DFT results

W₂VSi₆(001) [C222], 12.9 Å thick / r²SCAN+SOC / calculated bandgap energy 0.00 eV
RhCoZrSi₂ [I4̄m2] / r2SCAN meta-GGA / rigidity modulus 107 GPa / elastic modulus (E) 268 GPa / Poisson ratio (ν) 0.25 / ρ 7.15 g/cm^3 / B 179 GPa / universal anisotropy index A^U 0.10
TaZrSi₂Te₂ [Imma] / HSEsol / calculated bandgap energy 0.00 eV
W₅Ge₃ [I4/mcm], temp. 300 K / r2SCAN meta-GGA / heat-carrier mean free path (median) 23 nm / median velocity of the phonons responsible for heat conduction 2.3 km/s / τ_median of heat-conducting phonons 11 ps
In2SnTeO8 [Cmmm], at 600 K / r2SCAN meta-GGA / heat-carrier mean free path (median) 26 nm / median velocity of the phonons responsible for heat conduction 3.5 km/s / τ_median of heat-conducting phonons 7.3 ps
Ga₂AuNiBa [P4/nmm] / r2SCAN meta-GGA / (ρλ)_max (worst transport axis) 33.1 ×10⁻¹⁶ Ω m²
Fe₂CaSi₂ [I4/mmm] / r2SCAN meta-GGA / optical dielectric constant (real part, 633 nm) 2.3 / imaginary part of the dielectric constant at a wavelength of 633 nm 18
Fe₂TaB₂ [I4/mmm] / r2SCAN meta-GGA / enthalpy of formation -0.45 eV atom⁻¹
LiTlGeF6 [P312] / r²SCAN shifted to the HSE06 gap + spin-orbit coupling / photon energy hν at the 1 per micron onset of direct absorption 6.07 eV / calculated absorption onset energy minus bandgap 0.10 eV / photon energy hν at the 10 per micron onset of direct absorption 6.17 eV / direct absorption coefficient at 589 nm 0.00 per μm / ideal solar cell efficiency for a 0.5 μm thick absorber with direct absorption only 0.0 %
Zn₃La [Pmmn] / r2SCAN meta-GGA / C_abs/V of a small sphere in water (400–700 nm) 19 μm²/μm³ / C_abs/V of a small sphere in water (700–1350 nm) 4.9 μm²/μm³
FeSbO₃ [Cmc2₁] / r²SCAN+U, at 0 K, by one route / spontaneous polarization 138.9 μC/cm²
NpTlRbF₆ [P3̄1c] / r2SCAN meta-GGA / Np-site μ_spin magnitude (incl. SOC) 2.45 μB
PtFe₂ [Immm] / r²SCAN + spin-orbit coupling / Pt orbital moment for magnetization along the a axis 0.100 μB
In₂Ag₁₃ [P1̄] / r2SCAN meta-GGA / Bader partial charge averaged over Ag sites -0.06 e / Bader partial charge averaged over In sites 0.40 e
In₃Co₂La₉ [P3̄m1] / r2SCAN meta-GGA / unscreened plasma frequency 2.13 eV / r.m.s. Fermi speed 2.58 ×10⁵ m/s / ρ·λ 30.2 ×10⁻¹⁶ Ω m² / minimum plasma frequency 2.13 eV / maximum plasma frequency 2.14 eV / product of bulk resistivity and mean free path (ρ0λ) along the optimal axis 29.8 ×10⁻¹⁶ Ω m²
Rh₆NbHf [P4/mmm] / r2SCAN meta-GGA / magnitude of CQ(Nb) 2.76 MHz / highest ν_NQR(Nb) 0.459 MHz